crystal; symmetry; method; result
hexagonal Y6VBi2; P-62m, No. 189; r2SCAN with spin–orbit coupling; "orbital moment μ_L of V for spins parallel to the c axis -0.031 μB; orbital contribution to the V magnetic moment with spins oriented along the a axis -0.040 μB"
tetragonal V4FeRh4; I4/mmm, No. 139; r2SCAN with spin–orbit coupling; "orbital moment μ_L of V for spins parallel to the c axis -0.006 μB; orbital moment μ_L of Rh for spins parallel to the c axis 0.011 μB; orbital contribution to the V magnetic moment with spins oriented along the a axis -0.012 μB; orbital contribution to the Rh magnetic moment with spins oriented along the a axis 0.010 μB"
tetragonal MnGeOS; P4/nmm, No. 129; r2SCAN with spin–orbit coupling; orbital contribution to the Ge magnetic moment with spins oriented along the a axis -0.001 μB
Sc5CoRu4; P4/mmm; r2SCAN with spin–orbit coupling; "orbital moment μ_L of Co for spins parallel to the c axis 0.040 μB; orbital contribution to the Co magnetic moment with spins oriented along the a axis 0.044 μB"
orthorhombic VCr2Ga; Ama2, No. 40; r2SCAN with spin–orbit coupling; orbital moment μ_L of V for spins parallel to the c axis -0.021 μB
Sc4MnRu3; I4/mmm; r2SCAN with spin–orbit coupling; orbital contribution to the Sc magnetic moment with spins oriented along the a axis -0.002 μB
orthorhombic Rb3Cu2Cl7; Ccce, No. 68; r2SCAN with spin–orbit coupling; "Cu orbital moment for magnetization along the b axis 0.028 μB; orbital moment μ_L of Cu for spins parallel to the c axis 0.041 μB"
MnCoGe; P-62m; r2SCAN with spin–orbit coupling; "orbital moment μ_L of Co for spins parallel to the c axis 0.038 μB; orbital contribution to the Co magnetic moment with spins oriented along the a axis 0.047 μB"